1. AgCuS<sub>6</sub> in C2/m, monoclinic: r²SCAN+D3(BJ) cell volume V (Z = 2) 334.3 Å³
2. BaPdP in P21/c: r²SCAN+rVV10 cell volume V (Z = 4) 298.2 Å³
3. Tl2SnPbSe3 in Cm: HSE06 cell volume V 440.0 Å³, number of atoms in the cell 14, volume per atom 31.43 Å³
4. NbRu<sub>3</sub> in Pmm2, orthorhombic: PBEsol cell volume V (Z = 1) 57.20 Å³, volume per atom 14.30 Å³